Formula & Theory & Cell volume (12 atoms) [Å³] \\
\hline
fluorite-type SrF$_{2}$ & PET-MAD-S 1.6+D3(BJ) (machine-learned potential) & 192.7 \\